DFT results

crystal & symmetry & case & method & remark & result & measured \\
\hline
Sc$_{2}$Ir$_{5}$Si$_{3}$ & #36 & - & DFT (r2SCAN) & - & states at the Fermi level per eV per atom of its element (Sc 3d) 0.29; states at the Fermi level per eV per atom of its element (Ir 5d) 0.18; states at the Fermi level per eV per atom of its element (Si 3p) 0.10 & - \\
Na$_{2}$O$_{2}$·8H$_{2}$O & #15 & - & r2SCAN+rVV10 & - & elastic constant (C44) 12.5 GPa; elastic constant (C55) 14.4 GPa; elastic constant (C66) 9.9 GPa; elastic constant (C15) 6.6 GPa; elastic constant (C25) 5.5 GPa; elastic constant (C35) 4.0 GPa & - \\
BaAg$_{3}$Ga$_{2}$ & #12 & - & DFT (r2SCAN) & - & states at the Fermi level per eV per atom of its element (Ba 5d) 0.67; states at the Fermi level per eV per atom of its element (Ag 4d) 0.070; states at the Fermi level per eV per atom of its element (Ga 4s) 0.047; states at the Fermi level per eV per atom of its element (Ga 4p) 0.80 & - \\
Sr$_{2}$YBiO$_{6}$ & #225 & - & DFT (r2SCAN) & - & mean Bader charge (Sr) 1.66 e; mean Bader charge (Y) 2.21 e; mean Bader charge (Bi) 2.67 e; mean Bader charge (O) -1.37 e & - \\
La$_{3}$MnO$_{6}$ & #36 & - & r2SCAN+U & - & bulk modulus 107 GPa & - \\
La$_{3}$ZnSn$_{2}$ & #63 & - & r2SCAN+rVV10 & - & net magnetic moment 0.23 μB/atom & - \\
Ti$_{2}$O(PO$_{4}$)$_{2}$ & #2 & H interstitial defect & r2SCAN with HSE06 band edges & - & emission width at 300 K (hole capture at charge 0) 0.76 eV & - \\
W$_{0.881}$Mo$_{0.119}$S$_{2}$ & #194 & random solid solution & hybrid DFT (HSE06) & - & theoretical band gap 1.56 eV & - \\
SrCaAg$_{2}$F$_{6}$ & #14 & - & DFT (r2SCAN) & - & shear modulus 16.7 GPa; Young's modulus 45.9 GPa; Poisson ratio 0.37; density 4.75 g/cm³; hydrostatic bulk modulus 59.2 GPa; universal anisotropy index 0.91 & - \\
AgGa16Sn7O32 & Cm & (11-2) surface & DFT (r2SCAN) & may be polar & surface energy 0.92 J/m2 & - \\
rhombohedral LiCoO2(10-14) grown on cubic BN(110) & - & - & r2SCAN+rVV10 & - & work of separation 1.11 J/m²; shortest distance across 1.50 Å; interface dipole -1.43 eV & - \\
K$_{4}$Sb$_{3}$ & #63 & - & r2SCAN+rVV10 & - & plasma frequency 1.34 eV; rms Fermi velocity 3.35 ×10⁵ m/s; resistivity times mean free path 93.8 ×10⁻¹⁶ Ω m²; lowest plasma frequency 0.35 eV; highest plasma frequency 2.20 eV; resistivity times mean free path along best axis 35.0 ×10⁻¹⁶ Ω m² & - \\
FePd4Zn3 & P4/mmm & - & DFT (r2SCAN) & - & net magnetic moment 0.00 μB/atom & - \\
Pt$_{5}$Au & #123 & at p = 5 GPa & EAM (force field) & without LO-TO splitting & highest zone-center phonon frequency 157 cm-1 & - \\
AuRu2O3F6 & Cm & - & r2SCAN shifted to the HSE06 gap & - & theoretical onset above band gap 0.23 eV; onset of direct absorption at 10 per μm 2.23 eV; direct absorption at 589 nm 0.00 per μm; efficiency of an ideal solar cell 0.5 μm thick by direct absorption 17.3 % & - \\
CdCl2-type nickel chloride & - & - & BEEF-vdW & - & theoretical band gap 1.40 eV & band gap 4.7 eV \\